Simulation summary

r2SCAN+rVV10 shifted to the HSE06 gap predicts that LiBaBiS3 [P21/m] has a long-wavelength limit of the optical refractive index n_∞ of 2.64, a high-frequency dielectric constant of 6.96, a n(589 nm) of 2.88, an optical birefringence (λ → ∞) of 0.117, a Δn(589 nm) of 0.166 and a direct absorption edge (α = 1 μm⁻¹) of 2.65 eV.
r2SCAN shifted to the HSE06 gap gives BBaBiF10 [Pnma, orthorhombic] a long-wavelength limit of the optical refractive index n_∞ of 1.45, a high-frequency dielectric constant of 2.09, a n(589 nm) of 1.46, an optical birefringence (λ → ∞) of 0.002, a Δn(589 nm) of 0.002 and an Abbe coefficient of 53.
r2SCAN+U shifted to the HSE06 gap predicts that Ga2MnO8Te [Cmmm, orthorhombic] has a long-wavelength limit of the optical refractive index n_∞ of 2.15, a high-frequency dielectric constant of 4.64, a n(589 nm) of 2.24, an optical birefringence (λ → ∞) of 0.198, a Δn(589 nm) of 0.224 and an Abbe coefficient of 18.
r2SCAN+rVV10 shifted to the HSE06 gap predicts that Br4HgRbTl [P2_1/m, monoclinic] has a long-wavelength limit of the optical refractive index n_∞ of 1.98, a high-frequency dielectric constant of 3.94, a n(589 nm) of 2.07, an optical birefringence (λ → ∞) of 0.121, a Δn(589 nm) of 0.146 and an Abbe coefficient of 14.